Simulation summary

| formula | symmetry | functional | volume of the conventional unit cell [Å³] | number of atoms in the cell |
|---|---|---|---|---|
| SnGeO4 | Pmmm | SevenNet-0 (machine-learned potential) | 134.9 | 12 |